First-principles data

rocksalt NaH (210), top layer NaH, then NaH by r²SCAN → shift of the outer H atoms toward the vacuum, relative to the slab midplane 0.01 Å, shift of the outer Na atoms toward the vacuum, relative to the slab midplane -0.05 Å
Ba2YO3F in P4/nmm by r²SCAN → energy above the ground-state hull 7 meV per atom, atomization energy per atom 5.98 eV per atom, D_calc 5.49 g/cm3
CrIr3 in Pm-3m, temperature: 600 K by r²SCAN (remark: metallic, and in good metals electrons carry most of the heat; by PBEsol, their part is 87 W/(m K) at 300 K; the lattice part leaves out scattering by electrons, so may be too high) → κ_ph 5.9 W/(m·K), monoisotopic lattice thermal conductivity 6.0 W/(m·K), lattice thermal conductivity including grain-boundary scattering (100 nm grains) 4.8 W/(m·K), phononic thermal diffusivity 2.0 mm²/s, constant-volume volumetric heat capacity ρc_v 2.96 MJ/(m³ K), heat-capacity-weighted anharmonic phonon linewidth as a percentage of frequency 1.6
Sr(OH)Cl in P63mc, conduction-band electrons by HSE06+SOC → Seebeck coefficient S at room temperature and doping concentration 1e+18 cm⁻³ -381 μV K⁻¹, Seebeck coefficient S at room temperature and doping concentration 1e+19 cm⁻³ -192 μV K⁻¹, Seebeck coefficient S at room temperature and doping concentration 1e+20 cm⁻³ -55 μV K⁻¹